Computed values

Q: What does r2SCAN+rVV10 give for F-43m CdTe(110) on R-3c Al2O3(01-12)?
A: The work of interfacial separation is 0.54 J/m^2, the shortest interatomic distance across the interface is 2.38 Å and the interface dipole potential is 0.32 eV.

Task: estimate the r2SCAN+rVV10 result for Fm3̄m CaO(100) covered by Fm3̄m Au(111) (remark: this method failed a lab check: work of separation).
Answer: work of interfacial separation 0.786 J/m^2

Q: What does r2SCAN+rVV10 give for Fm3̄m NiO(100) covered by P6̄m2 NbN(101̄2) (remark: this method failed a lab check: work of separation)?
A: The work of interfacial separation is 3.01 J/m^2.

Q: What does r2SCAN+rVV10 give for I4/mmm TaNi₂(110) covered by Fd3̄m LiZn(111)?
A: The work of interfacial separation is 2.77 J/m^2, the shortest interatomic distance across the interface is 2.37 Å and the contact potential across the interface is -1.99 eV.

Task: estimate the r2SCAN+rVV10 result for F-43m GaP(100) on C2/c Bi2Ti4O11(100).
Answer: work of interfacial separation 0.39 J/m^2, shortest interatomic distance across the interface 1.91 Å and interface dipole potential 0.95 eV

Task: estimate the r2SCAN+rVV10 result for P4/nmm PaAs₂(001) covered by Fd3̄m LaMg₂(100).
Answer: work of interfacial separation 1.56 J/m^2, shortest interatomic distance across the interface 2.74 Å and contact potential across the interface -1.65 eV

Q: What does r2SCAN+rVV10 give for Cmcm CaSO₄(010) covered by I4/mmm MoSi₂(001) (remark: this method failed a lab check: work of separation)?
A: The work of interfacial separation is 0.382 J/m^2.

Q: What does r2SCAN+rVV10 give for P6̄m2 InSe(0001) covered by R3̄m B(011̄2)?
A: The work of interfacial separation is 2.16 J/m^2, the shortest interatomic distance across the interface is 2.03 Å and the interface dipole potential is 0.11 eV.